Simulation summary

Ba3Ir (space group Cmmm, no. 65); r2SCAN+rVV10; energy cost of exfoliation per unit area (ΔE_exf): 29.0 meV/Å²; layer exfoliation energy (ΔE_exf): 201 meV atom⁻¹; exfoliation energy from a more stable stacking: 33.7 meV/Å²; Fermi-level DOS of the isolated layer: 1.02 per eV per atom; monolayer WF: 2.41 eV
W2Ir2PtB5 (space group Imm2, no. 44); DFT-r2SCAN; bulk elastic modulus: 307 GPa
SiAs4Se8 (space group F-43m, no. 216); DFT-HSE06; calculated smallest direct gap: 1.75 eV
Tl3AsSe4 (space group Pnma, no. 62); r2SCAN+rVV10; energy separation ΔE to the next valence band: 0.00 eV
RbKPbBr4 (space group I4mm, no. 107); r2SCAN shifted to the HSE06 gap + spin-orbit coupling; refractive index in the long-wavelength limit: 1.93; optical dielectric constant: 3.73; real part of the complex refractive index at 589 nm: 2.05; birefringence in the long-wavelength limit: 0.115; birefringence at a wavelength of 589 nm: 0.166; direct absorption edge (α = 1 μm⁻¹): 1.88 eV
Bi4SeS5 (space group C2/m), (201) surface, ending in half a plane of Se over S, from the bulk band edges; DFT-HSE06; VBM depth below vacuum: 6.0 eV
La2Ru2Al (space group Immm); DFT-r2SCAN; orbital-resolved DOS at E_F for La 5d (eV⁻¹ per La atom): 0.45; orbital-resolved DOS at E_F for La 4f (eV⁻¹ per La atom): 0.055; orbital-resolved DOS at E_F for Ru 4d (eV⁻¹ per Ru atom): 0.45; orbital-resolved DOS at E_F for Al 3p (eV⁻¹ per Al atom): 0.28
ScMo2Al (space group F-43m, no. 216); DFT-r2SCAN; −ε′/ε″ (633 nm): 0.01; percentage of solar radiation absorbed by an opaque slab: 41 %; T_lum (film thickness 10 nm): 26 %; mean imaginary dielectric constant ε₂ due to interband transitions at wavelengths of 800 to 2500 nm: 61
BaCd2Ge2 (space group I4/mmm, no. 139), mobile holes (h⁺); r2SCAN + spin-orbit coupling (remark: The undoped crystal's own electrons and holes change the coefficient by 10 μV/K or more up to 10²¹ per cm³ at 300 K, up to 10²¹ at 600 K and up to 10²¹ at 900 K, and the second set's often at heavier doping and lower temperature too. Those values, of which some even have their sign reversed, hang on the overlap, and on giving electrons and holes the same relaxation time. r2SCAN can close a real gap); Seebeck coefficient S at T = 600 K and doping concentration 1e+18 cm⁻³: -2 μV/K; Seebeck coefficient S at T = 600 K and doping concentration 1e+19 cm⁻³: -1 μV/K; Seebeck coefficient S at T = 600 K and doping concentration 1e+20 cm⁻³: 1 μV/K; Seebeck coefficient S at T = 600 K and doping concentration 1e+21 cm⁻³: 10 μV/K
CaZrV2O8 (space group I-4m2, no. 119), (100) facet, 3.5 Å film; DFT-PBEsol; surface formation energy: 0.6 J m-2
LaFeSi (space group P4/nmm, no. 129); DFT-r2SCAN; mean linear thermal expansivity at 100 K: 7.2 ppm/°C; mean linear thermal expansivity at 200 K: 9.9 ppm/°C; mean linear thermal expansivity at room temperature: 10.8 ppm/°C; mean linear thermal expansivity at 400 K: 11.2 ppm/°C; mean linear thermal expansivity at 500 K: 11.4 ppm/°C; mean linear thermal expansivity at 700 K: 11.6 ppm/°C
Ba2HOAt (space group C2/m); DFT-HSE06; calculated smallest direct gap: 4.23 eV; calculated band gap with SOC: 3.65 eV; calculated minimum direct band gap with spin-orbit coupling: 3.68 eV
CaAgP(10-10)/GaAs(111)B heterointerface; r2SCAN+rVV10 with HSE06 band edges; VBO (CaAgP − GaAs): 0.39 eV; CBO (CaAgP − GaAs): -0.77 eV
4H-AlN (space group P63mc), Ti on Al's site, site 2a at 0 0 0, in the growth that favours it most; r2SCAN with HSE06 band edges; charge-state +1 formation energy (E_F at the VB maximum): -1.69 eV; charge-state 0 formation energy (E_F at the VB maximum): 2.32 eV; charge-state -1 formation energy (E_F at the VB maximum): 7.31 eV; charge-state -2 formation energy (E_F at the VB maximum): 12.97 eV
K2CN2 (space group C2/m, no. 12), mobile holes (h⁺); HSE06 + spin-orbit coupling; Seebeck coefficient S at T = 900 K and doping concentration 1e+18 cm⁻³: 861 μV/K; Seebeck coefficient S at T = 900 K and doping concentration 1e+19 cm⁻³: 662 μV/K; Seebeck coefficient S at T = 900 K and doping concentration 1e+20 cm⁻³: 464 μV/K; Seebeck coefficient S at T = 900 K and doping concentration 1e+21 cm⁻³: 267 μV/K
KSO3Cl (space group Pnma, no. 62); DFT-r2SCAN; size of the S NMR quadrupolar coupling C_Q: 11.9 MHz; highest S NQR frequency: 5.95 MHz; principal EFG component V_zz at the Cl site: 28.9 ×10²¹ V/m²; (V_xx − V_yy)/V_zz at the Cl site: 0.02; size of the Cl NMR quadrupolar coupling C_Q: 57.1 MHz; highest Cl NQR frequency: 28.6 MHz
Cs2LiAlCl6 (space group Fm-3m, no. 225), +0.75% biaxial strain in the (111) plane; vdW-DF-cx; strain energy: 0.575 meV atom⁻¹; mean in-plane stress (negative in compression): 0.473 GPa
BaSrEuBi2 (space group P2/m, no. 10), 1 + 1 superlattice; PET-OMat-S (machine-learned potential); Voigt–Reuss–Hill shear modulus: 10.88 GPa; E_VRH: 28.58 GPa; isotropic Poisson ratio (VRH): 0.313; longitudinal wave speed c_L in a polycrystal: 2.546 km s⁻¹; shear sound speed (polycrystalline): 1.329 km s⁻¹; Debye temperature from elastic constants: 126.5 K
Ga4Al3 (space group C2/m, no. 12); DFT-r2SCAN; calculated energy gap: 0.0 eV
La4InGa (space group C2/m); DFT-r2SCAN; minimum La–La interatomic distance: 3.22 angstrom; minimum La–Ga interatomic distance: 3.26 angstrom; minimum La–In interatomic distance: 3.41 angstrom
Bi6SnTe10 (space group R-3m, no. 166); r2SCAN+rVV10; 5s orbital population per Te atom (occupied states): 1.9; VBM-referenced center of mass of the occupied Te 5s partial DOS: -10.87 eV; 5p orbital population per Te atom (occupied states): 4.3; VBM-referenced center of mass of the occupied Te 5p partial DOS: -2.38 eV
Pb2Mn2O5 (space group Pnma, no. 62); r2SCAN+U shifted to the HSE06 gap; calculated energy difference ΔE (absorption onset minus band gap): 0.20 eV; direct absorption edge (α = 10 μm⁻¹): 2.52 eV; absorption coefficient at 589 nm from direct transitions: 3.9 per μm; photovoltaic efficiency limit of a 0.5 μm film from direct optical transitions: 23.7 %
Ni3Al (space group Fm-3m); DFT-HSE06 (remark: without LO-TO splitting); highest optical phonon frequency at Γ: 322 cm⁻¹
NaMnAlF6 (space group P-31c); r2SCAN+U; minimum Al–F interatomic distance: 1.82 angstrom; minimum Mn–F interatomic distance: 2.15 angstrom; minimum Na–F interatomic distance: 2.22 angstrom